{"formula": "LiBaAs (lithium barium arsenide)", "sg": "P-6m2, No. 187", "case": "for T = 600 K", "xc": "r²SCAN+rVV10", "lattice thermal conductivity along the a axis within a single 100 nm grain [W/m·K]": 1.4, "lattice thermal conductivity along the b axis within a single 100 nm grain [W/m·K]": 1.4, "lattice thermal conductivity along the c axis within a single 100 nm grain [W/m·K]": 1.6}
{"formula": "CsAuS", "sg": "Cmcm", "case": "electrons", "xc": "HSE06 + spin-orbit coupling", "maximum S²σ/τ at room temperature [×10¹⁰ W/(m K² s)]": 4.5, "maximum S²σ/τ at 600 K [×10¹⁰ W/(m K² s)]": 17, "maximum S²σ/τ at 900 K [×10¹⁰ W/(m K² s)]": 33}
{"formula": "intermetallic Ta5Ru6Ga", "sg": "Immm, No. 71", "xc": "DFT-r2SCAN", "maximum ρλ over the transport axes [×10⁻¹⁶ Ω m²]": 28.9}
{"formula": "ZnAl2O4 spinel", "xc": "HSE06+D3", "rigidity modulus μ of the isotropic aggregate [GPa]": 112, "tensile modulus (isotropic) [GPa]": 287, "effective isotropic Poisson ratio": 0.283, "C11 [GPa]": 315, "C12 [GPa]": 174, "C13 [GPa]": 174, "experiment": "shear modulus = 95.1 GPa (gahnite, Voigt-Reuss-Hill average, Brillouin scattering), Young's modulus = 242 GPa (spinel, ceramic, fully dense), C11 = 295 GPa (spinel, single crystal, 298 K, Brillouin scattering), C12 = 163 GPa (spinel, single crystal, 298 K, Brillouin scattering)"}
{"formula": "Mg2STe", "sg": "P3m1, No. 156", "case": "uniaxial strain ∥ [0001]: -3%, transverse dimensions constant", "xc": "PET-OMat-S (machine-learned potential)", "min. optical phonon freq. at Γ (imag. as negative) [1/cm]": 27.74}
{"formula": "BiMgO(AsO4)", "sg": "P-1, No. 2", "xc": "DFT-r2SCAN", "E_f [eV/atom]": -1.9}
{"formula": "intermetallic Mn15Co4Ga", "sg": "P4/mmm, No. 123", "xc": "DFT-r2SCAN", "bulk modulus B0 [GPa]": 101}
{"formula": "intermetallic Ca5YPt6", "sg": "Cmmm, No. 65", "xc": "DFT-r2SCAN", "PDOS(EF) of calcium 3d orbitals per eV per atom of Ca": 0.12, "PDOS(EF) of yttrium 4d orbitals per eV per atom of Y": 0.24, "PDOS(EF) of platinum 5d orbitals per eV per atom of Pt": 0.081}